Simulation summary

| formula | symmetry | theory | remark | result |
|---|---|---|---|---|
| W2Y4Ge3C3 | C2/c, #15 | DFT-r2SCAN | - | unit cell volume 821.3 Å³; number of atoms in the cell 48 |
| HgTa8 | I4/mmm, #139 | r2SCAN+SOC | - | unit cell volume (18 atoms) 327.3 Å³ |
| ringwoodite (dimagnesium silicate) | - | DFT-HSE06 | - | unit-cell volume (56 atoms) 523.6 Å³ |
| Nb6MgO16 | Cm, #8 | DFT-r2SCAN | - | cell volume V 545.6 Å³; number of atoms in the cell 46 |
| PtGeO4 | C2/m, #12 | r2SCAN+rVV10 | - | cell volume (Z = 2) 134.2 Å³; volume per atom 11.18 Å³ |
| Al8Co4Zr3 | Fm-3m, #225 | DFT-r2SCAN | - | cell volume V 1748 Å³; number of formula units Z 8 |
| nickelous oxide (NiO) | Fm-3m, #225 | DFT-PBE | not the ground state; doubtful | cell volume (8 atoms) 75.33 Å³ |
| copper (Cu) | - | DFT-PBE | - | volume of the unit cell 47.64 Å³; number of atoms in the cell 4 |
| Mo2Ti | Fd-3m, #227 | TPSS | - | cell volume 402.8 Å³; number of atoms in the cell 24 |
| 4H-gold | - | EAM (force field) | - | cell volume (4 atoms) 67.90 Å³ |
| Pb3TiO6 | P4/mmm, #123 | DFT (LDA) | - | cell volume V (Z = 1) 129.7 Å³ |
| MgCaS2O8 | P-3m1, #164 | MACE-MPA-0+D3(BJ) (machine-learned potential) | - | conventional cell volume 149.9 Å³; number of atoms in the cell 12; volume per atom 12.49 Å³ |